Q: What does r2SCAN give for Ca2Au3Bi (Pmm2)?
A: The formation energy per atom is -0.73 eV atom⁻¹.